Simulation summary

Pd2In3 [P-3m1] was studied in PET-OMat-S (machine-learned potential), where its cell volume equals 104.1 Å³ and its number of formula units Z equals 1. Within HISS, Mo2WMn6Si3 [C2/m] is found to have a cell volume of 279.4 Å³ and a number of formula units Z of 2. H2InIBr4 [P1] was studied in PBEsol+D3(BJ), where its cell volume (8 atoms) equals 209.9 Å³ and its volume per atom equals 26.24 Å³. Within DFT-r2SCAN, Ta3NbB4 [Pm-3m] is found to have a cell volume of 96.66 Å³, a number of formula units Z of 1 and a volume per atom of 12.08 Å³. Within PBE+D3(BJ), NbSnS3Se [P3m1] is found to have a cell volume (6 atoms) of 126.5 Å³. Within DFT-PBEsol, ordered Mg0.5Cd0.5Se [R3m] is found to have a cell volume (hexagonal axes, 24 atoms) of 652.7 Å³ and a volume per atom of 27.20 Å³. Within DFT-r2SCAN, Zr2Rh2Ga [Immm] is found to have a cell volume (Z = 2) of 177.2 Å³. Within DFT-PBEsol, SnSbSe [Pmn21] is found to have a cell volume (Z = 2) of 180.7 Å³ and a volume per atom of 30.12 Å³. Ge5SiN8 [R-3m] was studied in PET-OMat-S (machine-learned potential), where its cell volume (hexagonal axes, 42 atoms) equals 416.2 Å³ and its volume per atom equals 9.909 Å³. Be(NH3)4Cl2 [Pna2_1] was studied in r²SCAN+rVV10, where its cell volume equals 719.7 Å³ and its number of atoms in the cell equals 76. Within DFT-PBEsol, Ca2PtBi3 [R32] is found to have a cell volume (hexagonal axes, 36 atoms) of 1018 Å³. MgTiIrAl [F-43m] was studied in DFT-PBEsol, where its cell volume (16 atoms) equals 237.5 Å³. Within r²SCAN+rVV10, PtGa2I8 [C2/m] is found to have a cell volume (Z = 2) of 860.0 Å³. Within DFT-PBEsol, FePt6Zn [P4/mmm] is found to have a cell volume (8 atoms) of 115.3 Å³ and a volume per atom of 14.41 Å³. Within PET-MAD-S 1.6 (machine-learned potential), Mo2WC3 [R32] is found to have a cell volume (hexagonal axes, Z = 3) of 187.9 Å³. Sr3CaY2O6 [Cm] was studied in HISS, where its cell volume equals 362.2 Å³ and its number of formula units Z equals 2. MnAl (manganese aluminum) [P4/mmm] was studied in MS-PBEl, where its cell volume (2 atoms) equals 26.60 Å³ and its volume per atom equals 13.30 Å³. KAlF4 (potassium aluminium tetrafluoride) [I-4m2] was studied in DFT-PBE, where its cell volume (Z = 2) equals 199.7 Å³. NiRh2Pt [I-4m2] was studied in DFT-r2SCAN, where its cell volume (Z = 2) equals 107.7 Å³. Within DFT-PBE, Ta5PtB3 [Cmcm] is found to have a cell volume (36 atoms) of 482.8 Å³. Within mBEEF, ZnCd4S4Te [I-4] is found to have a cell volume of 523.9 Å³, a number of atoms in the cell of 20 and a volume per atom of 26.20 Å³. Within DFT-PBEsol, Ba3HfTi2O9 [P4/mmm] is found to have a cell volume (15 atoms) of 197.1 Å³. KTaO2(TeO3) [C2/m] was studied in DFT-r2SCAN, where its cell volume equals 535.0 Å³ and its number of formula units Z equals 4. Within DFT-PBEsol, rock-salt GeSe [Fm-3m] is found to have a cell volume of 172.1 Å³ and a number of formula units Z of 4.